{"formula": "Li2TlAsO4", "sg": "I-42m", "xc": "PBEsol", "volume of the unit cell (16 atoms) [Å³]": 211.5}
{"formula": "FeOCl", "sg": "Pmmn", "xc": "PBE+D3", "remark": "D3 may have made this false", "volume of the unit cell (Z = 2) [Å³]": 97.92}